| Compound | Space group | Case | Functional | Remark | Result | expt. |
|---|---|---|---|---|---|---|
| NbTeSe | R3m | - | r²SCAN+rVV10 | - | reflectivity for light of wavelength 450 nm 37 %; reflectivity for light of wavelength 550 nm 35 %; reflectivity for light of wavelength 633 nm 36 %; reflectivity for light of wavelength 650 nm 35 % | - |
| C9H13N3O4 | P-1 | - | r²SCAN+rVV10 | - | density-of-states mass of conduction electrons 8.3 m0; effective conduction band density of states (300 K) 5.9e+20 cm^-3; energy separation between the two lowest conduction bands 0.00 eV; hole effective mass m<sub>p</sub>* 7.3 m0; density-of-states mass m<sub>d</sub>* for holes 5.2 m0; hole effective density of states (Nv) at 300 K 2.9e+20 cm^-3 | - |
| tetragonal intermetallic Ta<sub>2</sub>RuPt | I4/mmm, No. 139 | - | DFT (r2SCAN) | - | ε<sub>2</sub>^inter(3 eV) 21; ε<sub>2</sub>^inter(5 eV) 11 | - |
| σ-Ta<sub>2</sub>Al | P4<sub>2</sub>/mnm, No. 136 | - | HSE06+D3 | - | formation enthalpy -0.3 eV per atom | formation enthalpy -34.2 kJ/mol (298 K, Knudsen effusion mass spectrometry) |
| La5AsS4 | I4/mmm | - | r²SCAN+rVV10 | - | ε<sub>2</sub>^inter(3 eV) 3.5; ε<sub>2</sub>^inter(5 eV) 5.1 | - |
| ludwigite-type Ni<sub>2</sub>GaO<sub>2</sub>(BO<sub>3</sub>) | - | - | r²SCAN+U | - | rms vibrational amplitude of nickel along a single axis at T = 0 K 0.038 Å; rms vibrational amplitude of gallium along a single axis at T = 0 K 0.036 Å; rms vibrational amplitude of boron along a single axis at T = 0 K 0.049 Å; rms vibrational amplitude of oxygen along a single axis at T = 0 K 0.051 Å | - |
| F-43m AlSb (110) deposited on P-3m1 ZrS<sub>2</sub> (0001) | - | - | r²SCAN+rVV10 with HSE06 band edges | - | valence band step from the substrate to the film 0.859 eV; conduction band step from the substrate to the film 0.742 eV | - |
| tetragonal Ca<sub>2</sub>As<sub>2</sub>Te | I4/mmm, No. 139 | - | r²SCAN+rVV10 | - | ε′(633 nm) -3.2; imaginary part of the dielectric function at 633 nm 1.5 | - |
| Cu2TiTe3 | C2/m | Eu on Cu's site, site 4i at 0.29 0 0.57, in the growth that favours it most | r²SCAN with HSE06 band edges | further charges may be stable | formation energy ΔE<sub>f</sub> with the Fermi level at the center of the bandgap 1.86 eV | - |
| CdHg2Zn2Se5 | R3m | +3.6% biaxial strain in the (0001) plane, other dimensions held | Stillinger-Weber (force field) | - | minimum optical phonon frequency ω<sub>min</sub> at the Γ point (imaginary modes negative) 30.23 cm-1 | - |
| orthorhombic neodymium ferrite | - | - | revPBE | 4f moments left out | spin contribution to the Fe magnetic moment 3.61 μB | ordered moment 4.57 μB (for Fe, 43 K) |
| Zr3S2Se4 | P-3m1 | - | r²SCAN+D3(BJ) | - | minimum optical phonon frequency ω<sub>min</sub> at the Γ point (imaginary modes negative) 21.32 cm-1 | - |
| In4P3Bi | P-43m | - | AM05 | - | atomic volume 28 Å³ per atom | - |
| monoclinic zinc metatitanate (ZnTiO<sub>3</sub>) | C2/m, No. 12 | - | hybrid DFT (HSE06) | - | calculated smallest direct gap 3.68 eV | ZnTiO3 (R-3): band gap 3.06 eV |
| monoclinic K<sub>2</sub>Li<sub>2</sub>PuO<sub>4</sub> (potassium lithium plutonium oxide) | C2/m, No. 12 | - | DFT (r2SCAN) | - | electron effective mass 25.00 m0 | - |
| orthorhombic YHfB<sub>4</sub> (yttrium hafnium boride) | Immm, No. 71 | - | MS2 | doubtful: it includes the strain energy of another functional's geometry | formation enthalpy -0.8 eV per atom | - |
| P6/mmm SrPd<sub>5</sub> (0001) deposited on Fm-3m Rh (111) | - | - | r²SCAN+rVV10 | - | work of separation per unit area 3.88 J m⁻²; closest atomic contact across the interface 2.68 Å; work function difference (film minus the substrate) -0.12 eV | - |
| ferroelectric caesium dihydrogen arsenate | - | free carriers (electrons) | r²SCAN+SOC | - | thermoelectric power (TEP) at 600 K with doping of 1e+18 per cubic centimetre -498 μV K⁻¹; thermoelectric power (TEP) at 600 K with doping of 1e+19 per cubic centimetre -302 μV K⁻¹; thermoelectric power (TEP) at 600 K with doping of 1e+20 per cubic centimetre -127 μV K⁻¹ | - |
| rutile tin(IV) oxide | P4<sub>2</sub>/mnm, No. 136 | nearest-neighbor Sb<sub>Sn</sub>–V<sub>O</sub> pair | hybrid DFT (HSE06) | - | pair binding energy (Fermi energy at the valence band edge, > 0 is attractive) -1.02 eV; pair binding energy (Fermi energy at mid-gap, > 0 is attractive) -1.02 eV; pair binding energy (Fermi energy at the conduction band edge, > 0 is attractive) 0.64 eV; pair binding energy (neutral defects, > 0 is attractive) 0.64 eV | - |
| orthorhombic intermetallic SrLa<sub>3</sub>Mg<sub>4</sub> | Pmmm, No. 47 | - | DFT (r2SCAN) | - | modulus of elasticity in shear 18.9 GPa; E 46.9 GPa; Poisson's ratio 0.24; mass density 3.81 g cm⁻³; incompressibility K 30.4 GPa; universal elastic anisotropy index 2.5 | - |
| monoclinic Tl<sub>3</sub>Pm<sub>2</sub>YSe<sub>6</sub> (thallium promethium yttrium selenide) | C2/m, No. 12 | - | r²SCAN+rVV10 | - | average Bader volume per Tl atom 30.8 Å3; average Bader volume per Pm atom 19.3 Å3; average Bader volume per Y atom 15.4 Å3; average Bader volume per Se atom 34.5 Å3 | - |
| C2H3O7PU | P21/c | - | r²SCAN+rVV10 | - | rms displacement of O along the a axis at 298 K 0.132 Å; √⟨u_b²⟩ of O at 298 K 0.121 Å; square root of the c-axis mean-square displacement (MSD) of O at 298 K 0.134 Å | - |
| tetragonal intermetallic La<sub>5</sub>Ga<sub>4</sub>Al | P4/mmm, No. 123 | - | r²SCAN+SOC | doubtful: it includes the strain energy of another functional's geometry | formation enthalpy -0.6 eV per atom | - |
| monoclinic CaHBr<sub>2</sub> | C2/m, No. 12 | - | r²SCAN+rVV10 | - | energy above the hull (EAH) 18 meV atom⁻¹; cohesive energy per atom 3.59 eV per atom; mass density 3.15 g cm⁻³ | - |